Computed values

[LDA] tetragonal In2GaAlAs4 (#115): conventional cell volume (8 atoms) = 198.0 Å³
[r2SCAN] cubic NbTc2As (#225): conventional cell volume (Z = 4) = 237.8 Å³
[r2SCAN] hexagonal In2GaAlO6 (#187): unit cell volume = 111.9 Å³, number of formula units Z = 1, volume per atom = 11.19 Å³
[r2SCAN+rVV10] La6WO12 (R-3): unit cell volume (hexagonal axes) = 904.0 Å³, number of formula units Z = 3
[BLYP] tetragonal EuIr2Si2 (#139): unit-cell volume = 182.5 Å³, number of atoms in the cell = 10
[PET-MAD-S 1.6 (machine-learned potential)] cubic Si3As4 (#220): unit cell volume (28 atoms) = 596.9 Å³
[PET-OMAD-S (machine-learned potential)] HfZrC2 (Pmmn): unit cell volume = 99.89 Å³, number of atoms in the cell = 8
[PBE] orthorhombic TiNbSi4 (#22): unit cell volume (24 atoms) = 348.2 Å³, volume per atom = 14.51 Å³